Calculations on triclinic BaCa₃Rh intermetallic in P1 with r2SCAN meta-GGA yield a formation enthalpy of -0.21 eV atom⁻¹.